Simulation summary

r2SCAN+rVV10 run on C6H14N4S2 [#2] finished: single-crystal elastic constant C24 = 1.9 GPa, single-crystal elastic constant C25 = -1.9 GPa, single-crystal elastic constant C26 = 2.3 GPa, single-crystal elastic constant C34 = 5.0 GPa, single-crystal elastic constant C35 = -1.9 GPa, single-crystal elastic constant C36 = -1.9 GPa
r2SCAN run on CuMgP2O7 [#2] finished: single-crystal elastic constant C45 = -0.1 GPa, single-crystal elastic constant C46 = 0.2 GPa, single-crystal elastic constant C56 = 0.6 GPa
r2SCAN+rVV10 run on indium tin sulfide In3SnS6 [#11] (remark: elastically unstable) finished: single-crystal elastic constant C11 = 87.0 GPa, single-crystal elastic constant C12 = 33.4 GPa, single-crystal elastic constant C13 = 39.9 GPa, single-crystal elastic constant C22 = 135 GPa, single-crystal elastic constant C23 = 39.8 GPa, single-crystal elastic constant C33 = 73.4 GPa
r2SCAN+U run on iron oxide Fe15O16 [#1] finished: single-crystal elastic constant C11 = 225 GPa, single-crystal elastic constant C12 = 115 GPa, single-crystal elastic constant C13 = 118 GPa, single-crystal elastic constant C22 = 211 GPa, single-crystal elastic constant C23 = 116 GPa, single-crystal elastic constant C33 = 235 GPa
r2SCAN run on intermetallic Ca4MgIn3 [#166] finished: single-crystal elastic constant C11 = 77.1 GPa, single-crystal elastic constant C12 = 19.5 GPa, single-crystal elastic constant C13 = 8.9 GPa, single-crystal elastic constant C33 = 88.1 GPa, single-crystal elastic constant C44 = 19.2 GPa, single-crystal elastic constant C14 = -13.5 GPa
r2SCAN run on ordered Hf0.5Zr0.5Si [#31] finished: single-crystal elastic constant C44 = 102 GPa, single-crystal elastic constant C55 = 85.0 GPa, single-crystal elastic constant C66 = 149 GPa
r2SCAN+rVV10 run on CH4O2N2 [#19] finished: single-crystal elastic constant C11 = 83.5 GPa, single-crystal elastic constant C12 = 18.5 GPa, single-crystal elastic constant C13 = 28.1 GPa, single-crystal elastic constant C22 = 36.4 GPa, single-crystal elastic constant C23 = 28.7 GPa, single-crystal elastic constant C33 = 36.6 GPa
r2SCAN run on ScRh2Al [Fm-3m] finished: single-crystal elastic constant C11 = 324 GPa, single-crystal elastic constant C12 = 108 GPa, single-crystal elastic constant C44 = 88.4 GPa
r2SCAN run on intermetallic Mg2Ir3Zn3 [#38] finished: single-crystal elastic constant C11 = 287 GPa, single-crystal elastic constant C12 = 128 GPa, single-crystal elastic constant C13 = 116 GPa, single-crystal elastic constant C22 = 219 GPa, single-crystal elastic constant C23 = 112 GPa, single-crystal elastic constant C33 = 208 GPa
r2SCAN+rVV10 run on BaCu2P2Se6 [P-1] finished: single-crystal elastic constant C24 = -1.7 GPa, single-crystal elastic constant C25 = 4.8 GPa, single-crystal elastic constant C26 = -9.0 GPa, single-crystal elastic constant C34 = 13.4 GPa, single-crystal elastic constant C35 = -2.9 GPa, single-crystal elastic constant C36 = -0.3 GPa
r2SCAN+rVV10 run on Ag2HgSnSe3S [Cm] finished: single-crystal elastic constant C46 = -0.7 GPa
r2SCAN+rVV10 run on Se2S [#1] finished: single-crystal elastic constant C24 = -0.8 GPa, single-crystal elastic constant C25 = 1.5 GPa, single-crystal elastic constant C26 = 2.0 GPa, single-crystal elastic constant C34 = -0.3 GPa, single-crystal elastic constant C35 = -0.9 GPa, single-crystal elastic constant C36 = 2.0 GPa
r2SCAN+rVV10 run on BaGe2As2 [#105] finished: single-crystal elastic constant C11 = 107 GPa, single-crystal elastic constant C12 = 18.7 GPa, single-crystal elastic constant C13 = 30.9 GPa, single-crystal elastic constant C33 = 91.3 GPa, single-crystal elastic constant C44 = 33.9 GPa, single-crystal elastic constant C66 = 24.0 GPa
r2SCAN run on LiSiON [Pca21] finished: single-crystal elastic constant C11 = 261 GPa, single-crystal elastic constant C12 = 52.4 GPa, single-crystal elastic constant C13 = 43.9 GPa, single-crystal elastic constant C22 = 179 GPa, single-crystal elastic constant C23 = 47.6 GPa, single-crystal elastic constant C33 = 298 GPa
r2SCAN+U run on CoV5(PO4)6 [#1] finished: single-crystal elastic constant C45 = -5.5 GPa, single-crystal elastic constant C46 = -3.6 GPa, single-crystal elastic constant C56 = 8.2 GPa
r2SCAN run on yttrium scandium zirconium nitride YSc2ZrN4 [#160] finished: single-crystal elastic constant C11 = 421 GPa, single-crystal elastic constant C12 = 106 GPa, single-crystal elastic constant C13 = 106 GPa, single-crystal elastic constant C33 = 426 GPa, single-crystal elastic constant C44 = 158 GPa, single-crystal elastic constant C14 = 1.8 GPa